DFT results

compound & symmetry & method & mean density of states in a window of roughly ±0.4 eV centred on E$_F$ [states/eV per atom] \\
\hline
Ta$_2$WMoSe$_8$ & P1 & r2SCAN+rVV10 & 0.456 \\
ZrTiTe$_4$ & P2/m & HSE06+D3(BJ) & 0.271 \\